Task: estimate the DFT (r2SCAN) result for orthorhombic Y4GeCBi [Cmcm, no. 63].
Answer: colour CIELAB (L*) 70, colour CIELAB (a*) -2, colour CIELAB (b*) 2 and colour CIELAB (C*) 3